Calculated properties

Formula	Method	Remark	Result
Pmc21 AlInN2(100) [wurtzite (11-20)] on F-43m ZnSe(110)	r2SCAN+rVV10	-	work of separation 0.941 J/m²; shortest distance across 1.98 Å; interface dipole 0.195 eV
bilayer ZrNCl	r2SCAN+rVV10	-	work of separation 0.242 J/m²; shear stiffness 11.4 GPa/nm; gap between the layers' outermost nuclei 3.01 Å
film of HfIr3(110) on Cu2GeSe3(010)	r2SCAN+rVV10	this method failed a lab check: work of separation	work of separation 3.02 J/m²
film of Ba4As2O(001) on InSbS3(001)	r2SCAN+rVV10	-	work of separation 0.858 J/m²; shortest distance across 2.53 Å; interface dipole -1.38 eV
film of Zr5Te4(100) on ZnTe(110)	r2SCAN+rVV10	this method failed a lab check: work of separation	work of separation 0.253 J/m²
Fm-3m LaMg3(110) on P42/mnm IrO2(100)	r2SCAN+rVV10	-	work of separation 4.65 J/m²; shortest distance across 1.95 Å; contact potential -2.65 eV
film of BaF2(110) on CuInS2(110)	r2SCAN+rVV10	-	work of separation 0.550 J/m²; shortest distance across 2.09 Å; interface dipole -2.05 eV
film of CaO(100) on P(010)	r2SCAN+rVV10	-	work of separation 0.443 J/m²; shortest distance across 3.23 Å; interface dipole -0.570 eV
film of V3Sb(100) on Mo5Si3(100)	r2SCAN+rVV10	-	work of separation 4.21 J/m²; shortest distance across 2.34 Å; contact potential -0.90 eV
film of Cs2SnCl6(111) on InSe(0001) (P63/mmc)	r2SCAN+rVV10	-	work of separation 0.20 J/m²; shortest distance across 3.65 Å; interface dipole -0.11 eV
film of Ba2TiSi2O8(100) on CaF2(111)	r2SCAN+rVV10	-	work of separation 0.535 J/m²; shortest distance across 2.24 Å; interface dipole -0.114 eV
film of Lu2O3(100) on CaO(100)	r2SCAN+rVV10	-	work of separation 1.19 J/m²; shortest distance across 2.07 Å; interface dipole 0.29 eV